First-principles data

According to r2SCAN+rVV10, Cu4SnTe4 in P2/m has a cell volume V of 1766 Å³ and a number of formula units Z of 8.

According to DFT-r2SCAN, Li2TiO3 in Cmc21 has a cell volume V (24 atoms) of 264.5 Å³.